First-principles data

[DFT (r2SCAN)] Y2Cu2O2TeS (P4mm): ΔEf = -2.1 eV per atom
[DFT (r2SCAN)] PdCuTe2Se2 (P2), 4 + 4 superlattice: ΔEf = -0.2 eV per atom
[DFT (r2SCAN)] Ca12AuZn6 (Im-3): ΔEf = -0.2 eV per atom
[SevenNet-l3i5 (machine-learned potential)] HfTa2C (Cmcm): ΔEf = -0.2 eV per atom
[DFT (r2SCAN)] MgAu3Zn4 (Immm): ΔEf = -0.3 eV per atom
[DFT (r2SCAN)] potassium cuprate(III) (Cmcm): ΔEf = -1.2 eV per atom
[DFT (r2SCAN)] BaRh2Ga (R-3m): ΔEf = -0.5 eV per atom
[DFT (r2SCAN)] Co2Al3Si (P4/nmm): ΔEf = -0.2 eV per atom
[DFT (r2SCAN)] KTlBaF6 (P-31c): ΔEf = -2.9 eV per atom
[hybrid DFT (HSE06)] PdNiSi (P4/nmm): ΔEf = -0.8 eV per atom
[DFT (r2SCAN)] Na2PtH4 (I4/mmm): ΔEf = -0.5 eV per atom
[DFT (r2SCAN)] Ca2Ir3Sn5 (Cmc2_1): ΔEf = -0.5 eV per atom
[SevenNet-l3i5 (machine-learned potential)] LaTiNi2Ge2 (P-3m1): ΔEf = -0.8 eV per atom
[DFT (r2SCAN)] ZrNi5Sb (P4/mmm): ΔEf = -0.2 eV per atom
[hybrid DFT (HSE06)] Ni6In2Sn3Sb (Pmm2): ΔEf = -0.3 eV per atom
[DFT (r2SCAN)] T′-La2PdO4 (I4/mmm): ΔEf = -2.8 eV per atom